Computed values

With r2SCAN+rVV10, we obtain for P213 CoSi(100) on P6/mmm YGa2(10-11) a work of separation W_sep of 2.48 J/m2, a shortest interfacial contact distance of 2.34 Å and a Φ(CoSi) − Φ(YGa2) of 0.486 eV.
Calculations on I4/mcm TiSb2(110) on P4/mbm Mo3B2(100) with r2SCAN+rVV10 yield a work of separation W_sep of 3.67 J/m2, a shortest interfacial contact distance of 2.29 Å and a Φ(TiSb2) − Φ(Mo3B2) of 0.945 eV.
Calculations on I4/mmm Sr2ZnN2(001) on R-3m YOF(0001) with r2SCAN+rVV10 yield a work of separation W_sep of 0.399 J/m2, a shortest interfacial contact distance of 2.60 Å and an interface dipole barrier of -0.218 eV.
With r2SCAN+rVV10, we obtain for TiN (001) deposited on WSi2 (101) a work of separation W_sep of 1.89 J/m2, a W_adh (upper limit 2 × metal surface energy) of 1.89 J/m2, an equilibrium wetting angle θ_eq of 87 deg and an interface distance d_int of 1.93 Å.
Calculations on P21/m MoTe2(001) on P63/mmc Zr(10-10) with r2SCAN+rVV10 yield a work of separation W_sep of 1.86 J/m2, a shortest interfacial contact distance of 2.82 Å and a Φ(MoTe2) − Φ(Zr) of 0.824 eV.
Calculations on Sr2Ta2O7 (010) deposited on Ag2SeO4 (011) with r2SCAN+rVV10 yield a work of separation W_sep of 0.81 J/m2, a shortest interfacial contact distance of 2.26 Å and an interface dipole barrier of -0.61 eV.
With r2SCAN+rVV10, we obtain for LuMg (110) deposited on YAlO3 (100) (remark: this method failed a lab check: work of separation) a work of separation W_sep of 2.39 J/m2.
With r2SCAN+rVV10, we obtain for CaCl2 (010) deposited on hexagonal MoTe2 (0001), lattice match 2 a work of separation W_sep of 0.159 J/m2, a shortest interfacial contact distance of 3.52 Å and an interface dipole barrier of 0.471 eV.